Q: What does PBEsol+DMFT give for trigonal NbSi₇C₈ in P3m1?
A: The γ is 5.89 mJ/(mol K²).

Task: estimate the PBEsol+DMFT result for CoNi3Cu3 in Cm.
Answer: γ 82.18 mJ/(mol K²)

Task: estimate the PBEsol+DMFT result for hexagonal V₂RuTa₃N₆ in P-6.
Answer: γ 22.50 mJ/(mol K²)

Task: estimate the PBEsol+DMFT result for monoclinic V₆C₃N₂ in C2/m (on the lattice of Ti6C3N2).
Answer: γ 27.17 mJ/(mol K²)